[r2SCAN] CoCu₂Te₃ (space group C2/m, monoclinic): Cu-3d N(EF) per eV per Cu atom = 0.17, Co-3d N(EF) per eV per Co atom = 0.45, Te-5s N(EF) per eV per Te atom = 0.007, Te-5p N(EF) per eV per Te atom = 0.46